* Ga2Se2S (Cc), holes: HSE06 + SOC Seebeck coefficient at 900 K (doping 1e+18 per cm³) 704 μV/K, Seebeck coefficient at 900 K (doping 1e+19 per cm³) 506 μV/K, Seebeck coefficient at 900 K (doping 1e+20 per cm³) 312 μV/K, Seebeck coefficient at 900 K (doping 1e+21 per cm³) 141 μV/K
* Bi3InO6 (R-3), electrons: HSE06 + SOC Seebeck coefficient at 900 K (doping 1e+18 per cm³) -757 μV/K, Seebeck coefficient at 900 K (doping 1e+19 per cm³) -559 μV/K, Seebeck coefficient at 900 K (doping 1e+20 per cm³) -361 μV/K, Seebeck coefficient at 900 K (doping 1e+21 per cm³) -172 μV/K